Calculated properties

P63/mmc Lu(0001) on P63/mmc Tb(0001) / r2SCAN+rVV10 / ideal work of separation 2.39 J/m2 / shortest interatomic distance across the interface 3.17 Å / CPD 0.245 eV
SrH2PbO2BrCl [Cm] / PBEsol+D3(BJ) (remark: doubtful) / reciprocal of the direction-averaged inverse hole effective mass 2.190 m₀
Cu5O2(AsO4)2 [P-1] / r2SCAN+U / bulk modulus B 68 GPa
DyAl3Cl12 [P3112], titanium atom occupying an aluminum lattice site, 6c position, (x, y, z) = (0.03, 0.44, 0.27) / r2SCAN+rVV10 with HSE06 band edges / number of unpaired electrons in the +1 charge state 0.00 / number of unpaired electrons in the 0 charge state 1